tetragonal NbV₃ [#129] was studied in r²SCAN, where its cell volume (Z = 2) equals 115.9 Å³. Ba2HgAs2 [Cmc21] was studied in r²SCAN, where its cell volume equals 657.3 Å³ and its number of formula units Z equals 4. Within GGA-PBEsol, ZrAs2 [Pnma] is found to have a cell volume (Z = 4) of 223.9 Å³. monoclinic Ni₃Fe₄ [#12] was studied in GGA-PBEsol, where its cell volume (14 atoms) equals 154.6 Å³. monoclinic Ag₂Ta₂Se₅ [#14] was studied in r²SCAN+rVV10, where its cell volume equals 1601 Å³ and its number of formula units Z equals 8. Within GGA-PBEsol, hexagonal Ta₄Ni₃ [#191] is found to have a cell volume of 100.4 Å³ and a number of formula units Z of 1. Y3Au8Al3 [C2/m] was studied in r²SCAN, where its cell volume (28 atoms) equals 547.4 Å³ and its volume per atom equals 19.55 Å³. orthorhombic magnesium selenite [#62] was studied in r²SCAN+rVV10, where its cell volume (20 atoms) equals 224.2 Å³. orthorhombic Y₂Sc₂InN₅ [#44] was studied in r²SCAN, where its cell volume equals 260.2 Å³ and its number of formula units Z equals 2. Within GGA-PBEsol, tetragonal CoPtCu [#99] is found to have a cell volume of 74.45 Å³ and a number of atoms in the cell of 6. Within r²SCAN, monoclinic Cu₂CdSnTe₃Se [#8] is found to have a cell volume of 460.0 Å³ and a number of formula units Z of 2. Within r²SCAN+rVV10, CsKSnS3 [C2/m] is found to have a cell volume (24 atoms) of 778.3 Å³. tetragonal ordered AlP₀.₇₅As₀.₂₅ [#121] was studied in rSCAN, where its cell volume equals 336.7 Å³ and its number of atoms in the cell equals 16. Within SevenNet-0 (machine-learned potential), MnFe5Ni6 [Cmmm] is found to have a cell volume of 270.7 Å³ and a number of formula units Z of 2. trigonal WMoSeSTe₂ [#156] was studied in rev-vdW-DF2, where its cell volume equals 132.0 Å³ and its number of formula units Z equals 1. Within PET-OMat-S (machine-learned potential), Mn2NiAuSb2 [R3m] is found to have a cell volume (hexagonal axes) of 355.5 Å³, a number of formula units Z of 3 and a volume per atom of 19.75 Å³.